* Cs₂HgO₂(001)/BaTe(100) stack: r2SCAN+rVV10 work of separation per unit area 0.262 J m⁻², shortest distance across the interface 2.48 angstrom, dipole potential step across the interface -1.56 eV
* hexagonal CdSe(10-10)/ThS₂(001) stack: r2SCAN+rVV10 work of separation per unit area 1.03 J m⁻², shortest distance across the interface 2.56 angstrom, dipole potential step across the interface 0.305 eV
* Ba₂MgWO₆(110)/BaSnO₃(110) stack, coincidence cell 2: r2SCAN+rVV10 work of separation per unit area 1.00 J m⁻², shortest distance across the interface 2.18 angstrom, dipole potential step across the interface -0.617 eV
* R-3m MgB9N(0001) on C2/c Ta2O5(100): r2SCAN+rVV10 work of separation per unit area 1.48 J m⁻², shortest distance across the interface 1.42 angstrom, dipole potential step across the interface -0.934 eV
* SrS(100)/SiC(110) (F-43m) stack: r2SCAN+rVV10 work of separation per unit area 0.715 J m⁻², shortest distance across the interface 2.37 angstrom, dipole potential step across the interface -2.23 eV
* Fd-3m MgCu2(110) on R-3m NaHF2(01-12): r2SCAN+rVV10 (remark: this method failed a lab check: work of separation) work of separation per unit area 0.47 J m⁻²
* Immm Sr2PdO3(001) on P-4m2 Si3Ge(112) [diamond structure (110)]: r2SCAN+rVV10 work of separation per unit area 1.03 J m⁻², shortest distance across the interface 1.62 angstrom, dipole potential step across the interface -2.44 eV
* Fm-3m Au(111) on C2/c GdNbO4(22-1), fit 3: r2SCAN+rVV10 (remark: this method failed a lab check: work of separation) work of separation per unit area 0.718 J m⁻²
* Fm-3m Au(111) on P21/c MoO2(100): r2SCAN+rVV10 work of separation per unit area 1.08 J m⁻², shortest distance across the interface 2.43 angstrom, contact potential difference 1.04 eV
* Imm2 Cu2SnTe3(010) on P4/nmm ZrSiS(001): r2SCAN+rVV10 work of separation per unit area 0.290 J m⁻², shortest distance across the interface 3.27 angstrom, contact potential difference -0.388 eV
* Im-3m Nb(110) on Fm-3m Cu(111): r2SCAN+rVV10 work of separation per unit area 3.83 J m⁻², shortest distance across the interface 2.54 angstrom, contact potential difference -0.240 eV
* TaB₂(10-11)/Sn(101) stack: r2SCAN+rVV10 work of separation per unit area 1.61 J m⁻², shortest distance across the interface 2.41 angstrom, contact potential difference 0.231 eV
* TiO₂(100) (P4₂/mnm)/ScVO₄(110) stack, coincidence cell 2: r2SCAN+rVV10 work of separation per unit area 1.64 J m⁻², shortest distance across the interface 2.03 angstrom, dipole potential step across the interface 0.163 eV
* SiC(110) (F-43m)/ZnRh₂O₄(110) stack: r2SCAN+rVV10 work of separation per unit area 3.37 J m⁻², shortest distance across the interface 1.66 angstrom, dipole potential step across the interface 0.94 eV
* P4/mmm PdHg(110) on I4/mmm Bi2O2Te(101): r2SCAN+rVV10 (remark: this method failed a lab check: work of separation) work of separation per unit area 0.85 J m⁻²
* Pm-3m FeNi3(100) on I41md NbP(001): r2SCAN+rVV10 work of separation per unit area 4.91 J m⁻²
* I-42d SiO2(100) on Pnma P2O5(100): r2SCAN+rVV10 work of separation per unit area 0.66 J m⁻², shortest distance across the interface 1.66 angstrom, dipole potential step across the interface -2.74 eV
* P63/m Si3N4(10-10) on Pnma CaH2(011): r2SCAN+rVV10 work of separation per unit area 1.97 J m⁻², shortest distance across the interface 1.54 angstrom, dipole potential step across the interface 2.49 eV
* InGaP₂(100) [zincblende (110)]/CuBr(110) stack: r2SCAN+rVV10 work of separation per unit interface area 1.11 J m⁻², minimum film–substrate interatomic distance 2.17 angstrom, potential energy step across the interfacial dipole layer -0.28 eV
* P-3m1 Ho2O2Se(01-11) on R-3m NaInSe2(10-11): r2SCAN+rVV10 work of separation per unit area 0.58 J m⁻², shortest distance across the interface 2.82 angstrom, dipole potential step across the interface 0.52 eV
* Pnma YCuS2(100) on P63mc ZnS(10-10): r2SCAN+rVV10 work of separation per unit area 0.594 J m⁻², shortest distance across the interface 2.33 angstrom, dipole potential step across the interface -0.0275 eV
* LaScO₃(001) with a Ca(111) overlayer: r2SCAN+rVV10 (remark: this method failed a lab check: a work of adhesion's change between two substrates) interface separation energy 1.31 J m⁻², work of adhesion (capped at twice the metal surface energy) 1.12 J m⁻², Young contact angle θ_Y 0 deg
* MgGa₂O₄(001) with a Ni(111) overlayer: r2SCAN+rVV10 (remark: this method failed a lab check: a work of adhesion's change between two substrates) interface separation energy 1.19 J m⁻², work of adhesion (capped at twice the metal surface energy) 1.19 J m⁻², Young contact angle θ_Y 121 deg
* cubic ZnS(100)/Bi₂GeO₅(110) stack, coincidence cell 3: r2SCAN+rVV10 work of separation per unit area 0.952 J m⁻², shortest distance across the interface 1.89 angstrom, dipole potential step across the interface 1.48 eV
* P42/mnm ZnSb2O6(101) on F-43m BeS(110): r2SCAN+rVV10 work of separation per unit area 1.26 J m⁻², shortest distance across the interface 1.58 angstrom, dipole potential step across the interface -0.01 eV
* Ca-terminated CaTiO₃(010) with a Rh(111) overlayer: r2SCAN+rVV10 (remark: this method failed a lab check: a work of adhesion's change between two substrates) interface separation energy 1.25 J m⁻², work of adhesion (capped at twice the metal surface energy) 1.25 J m⁻², Young contact angle θ_Y 122 deg
* Li(110)/Ti₅Si₃(10-10) stack, coincidence cell 2: r2SCAN+rVV10 work of separation per unit area 1.92 J m⁻², shortest distance across the interface 2.56 angstrom, contact potential difference -1.32 eV
* Sb₂AsS₂(20-1)/BaMg₂Bi₂(10-11) stack: r2SCAN+rVV10 work of separation per unit area 0.54 J m⁻², shortest distance across the interface 2.62 angstrom
* ScAuSn(100)/CaHI(001) stack: r2SCAN+rVV10 work of separation per unit area 0.31 J m⁻², shortest distance across the interface 3.11 angstrom, dipole potential step across the interface 0.59 eV
* AlN(10-10)/SrO(100) stack, coincidence cell 2: r2SCAN+rVV10 work of separation per unit area 1.29 J m⁻², shortest distance across the interface 1.85 angstrom, dipole potential step across the interface 2.81 eV
* AuZn(110)/Ag₂ZnSnS₄(103) stack: r2SCAN+rVV10 (remark: this method failed a lab check: work of separation) work of separation per unit area 1.24 J m⁻²
* Pd₃Sn(100)/InGaSb₂(001) [zincblende (100)] stack: r2SCAN+rVV10 (remark: this method failed a lab check: work of separation) work of separation per unit area 2.36 J m⁻²